First-principles data

FrZnBr3 (space group C2/m) | r2SCAN+rVV10 | EFG tensor eigenvalue Vzz for Fr 7.84 ×10²¹ V/m² | Fr quadrupolar asymmetry parameter ηQ 0.53 | EFG tensor eigenvalue Vzz for Zn 3.53 ×10²¹ V/m² | Zn quadrupolar asymmetry parameter ηQ 0.81 | abs(CQ) for Zn 10.4 MHz | highest nuclear quadrupole resonance frequency of zinc 2.84 MHz
ε-indium sulfide, S_In | DD-RSH-CAM | (+/0) thermodynamic transition level above the valence band edge 1.45 eV | (+/0) thermodynamic transition level below the conduction band edge 0.12 eV | (0/-) thermodynamic transition level above the valence band edge 1.46 eV | (0/-) thermodynamic transition level below the conduction band edge 0.11 eV
Cu4Al (space group I4/m) | DFT (r2SCAN) | C_abs/V of a small sphere in water (400–700 nm) 27 μm²/μm³ | C_abs/V of a small sphere in water (700–1350 nm) 0.81 μm²/μm³
Ta4AuSiC2 (space group P-6m2), (11-20) surface plane, 7.9 Å thick | SOGGA | DOS near EF (about ±0.2 eV) 0.480 states/eV per atom
BaCa2LaIn4 (space group R-3m) | DFT (r2SCAN) | mean atoms-in-molecules (AIM) basin volume for Ba 28.8 Å³ | mean atoms-in-molecules (AIM) basin volume for Ca 16.4 Å³ | mean atoms-in-molecules (AIM) basin volume for La 26.9 Å³ | mean atoms-in-molecules (AIM) basin volume for In 41.1 Å³
CaLa2ZrSe6 (space group C2/c) | r2SCAN+rVV10 | D_calc 5.26 g/cc | E_compound − E_competing phases 56 meV/atom | atomisation energy per atom 5.38 eV atom⁻¹
La3Ni2Ru2P4 (space group P-3m1) | DFT (r2SCAN) | maximum ρλ over the transport axes 97.1 ×10⁻¹⁶ Ω m²
AgCd2GaS4 (space group I-42m), In_Cd | r2SCAN with HSE06 band edges | (+/0) thermodynamic transition level above the valence band edge 2.07 eV | (+/0) thermodynamic transition level below the conduction band edge 0.03 eV
Na4Be4AsP3 (space group I4mm) | AM05 | CBM effective mass 0.42 m_e
YPSe4 (space group P-1) | r2SCAN+rVV10 | B/G ratio 1.87 | speed of longitudinal sound waves 2.87 km s⁻¹ | transverse speed of sound 1.60 km s⁻¹ | Debye velocity 1.78 km s⁻¹ | ΘD 177 K | minimum phonon thermal conductivity 0.38 W m⁻¹ K⁻¹
AgHfZrPd (space group P4mm) | PET-MAD-S 1.6 (machine-learned potential) | bulk modulus 111 GPa
MgTa2O6 (space group P42/mnm), electrons | HSE06+SOC | S at carrier concentration 1e+18 cm⁻³ and T = 300 K -668 uV/K | S at carrier concentration 1e+19 cm⁻³ and T = 300 K -470 uV/K | S at carrier concentration 1e+20 cm⁻³ and T = 300 K -272 uV/K | S at carrier concentration 1e+21 cm⁻³ and T = 300 K -85 uV/K
MgHfIrPt (space group F-43m) | DFT (r2SCAN) | cell volume per atom 17 Å^3/atom
fresnoite-type (NH4)2V3O8 | r2SCAN+U+rVV10 | ab-plane effective electron mass 7.4 m_e | conduction-band effective mass along c 27 m_e
NbPt2Ni (space group I-4m2) | DFT (r2SCAN) | D_calc 15.44 g/cc | average nearest-neighbor distance ⟨dNN⟩ 2.713 Å | lattice parameter a 3.836 Å | c lattice constant 7.919 Å | mean distance between the niobium site and the 12 closest atoms 2.742 Å
Ti4MoN4 (space group I4/m) | DFT (r2SCAN) | lattice parameter a 6.643 Å | c lattice constant 4.238 Å | D_calc 6.100 g/cc | average nearest-neighbor distance ⟨dNN⟩ 2.076 Å | min. internuclear distance 2.068 Å
amorphous Ga16Se84 | r2SCAN with HSE06's shift (remark: a learned potential made the glass) | n (λ = 1550 nm) 2.740
diamond-cubic germanium, B_Ge–V_Ge | hybrid DFT (HSE06) | Eb (positive if bound) for B_Ge′ + V_Ge^× + h⁺ → (B_Ge-V_Ge)^× 0.12 eV | Eb (positive if bound) for B_Ge′ + V_Ge^× → (B_Ge-V_Ge)′ -0.05 eV | Eb (positive if bound) for B_Ge′ + V_Ge′ → (B_Ge-V_Ge)′′ -0.28 eV | Eb (positive if bound) for B_Ge′ + V_Ge′′ → (B_Ge-V_Ge)′′′ -0.57 eV
TiBi2 (space group Fddd) | DFT (r2SCAN) | average Bader charge of Ti 1.01 e | average Bader charge of Bi -0.51 e
Rb2RuI6 (space group Fm-3m) | DFT-PBEsol | maximum local spin moment 1.197 μB
MnNb (space group Pm-3m) | RPA@r2SCAN | ΔHf -0.1 eV atom⁻¹
epsilon-bismuth oxide, free carriers (electrons) | HSE06+SOC | S at carrier concentration 1e+18 cm⁻³ and T = 300 K -445 uV/K | S at carrier concentration 1e+19 cm⁻³ and T = 300 K -252 uV/K | S at carrier concentration 1e+20 cm⁻³ and T = 300 K -93 uV/K
KCaPO4 (space group P21/c) | DFT-PBEsol | cell volume per atom 17 Å^3/atom
CaBe2Ge2-type LaPt2Ge2, (101) surface plane, half a plane of La termination above PtGe | DFT (r2SCAN) | work function Φ 3.1 eV
Ni2CrV3(PO4)6 (space group P1) | r2SCAN+U shifted to the HSE06 gap | calculated blueshift of the absorption onset from the bandgap 0.01 eV | direct absorption edge (α = 10 μm⁻¹) 1.52 eV | coefficient of direct absorption for 589 nm light 1.2 per μm | η_max of an ideal 0.5 μm thick solar cell (direct transitions only) 23.6 %
SrLa2Zn9 (space group R-3m) | DFT (r2SCAN) | ωp 4.30 eV | vF,rms 5.29 ×10⁵ m/s | resistivity–mean free path product (ρλ) 14.7 ×10⁻¹⁶ Ω m² | lowest Drude plasma frequency 4.24 eV | largest principal plasma frequency 4.41 eV | resistivity–mean free path product along the best axis 13.9 ×10⁻¹⁶ Ω m²
GdVO4(100) covered by Bi2GeTe4(0001) | r2SCAN+rVV10 | separation work 0.321 J m⁻² | minimum interfacial distance 3.10 Å | interface dipole potential -0.0786 eV
MgZr4S8 (space group C2/m) | DFT (r2SCAN) | ωp 2.96 eV | vF,rms 4.33 ×10⁵ m/s | resistivity–mean free path product (ρλ) 25.2 ×10⁻¹⁶ Ω m² | lowest Drude plasma frequency 0.77 eV | largest principal plasma frequency 3.66 eV | resistivity–mean free path product along the best axis 16.3 ×10⁻¹⁶ Ω m²
NaCl-type indium monotelluride, under uniaxial strain of +1.2% in the [111] direction | PET-OMAD-S (machine-learned potential) | strain-induced change in total energy 0.490 meV/atom | uniaxial normal stress (compression negative) 0.454 GPa
YCuZn2 (space group Cmcm) | DFT (r2SCAN) | ωp 4.44 eV | vF,rms 5.20 ×10⁵ m/s | resistivity–mean free path product (ρλ) 13.9 ×10⁻¹⁶ Ω m² | lowest Drude plasma frequency 3.87 eV | largest principal plasma frequency 5.02 eV | resistivity–mean free path product along the best axis 11.2 ×10⁻¹⁶ Ω m²
Sr2CaSbN (space group P4/mmm) | r2SCAN+rVV10 | EFG tensor eigenvalue Vzz for N 0.66 ×10²¹ V/m² | N quadrupolar asymmetry parameter ηQ 0.00 | abs(CQ) for N 0.329 MHz | highest nuclear quadrupole resonance frequency of nitrogen 0.246 MHz
Ta2Cr3Co (space group R-3m) | DFT (r2SCAN) | shear modulus of elasticity 85.7 GPa | Young's modulus E 229 GPa | ν 0.34 | D_calc 11.8 g/cc | bulk modulus (K) 235 GPa | universal elastic anisotropy index 0.38